barium orthogermanate (Ama2)
functional: HLE16
electron effective mass m*: 0.63 m_e

AsBaO6Rh (P312)
functional: r²SCAN
electron effective mass m*: 9.60 m_e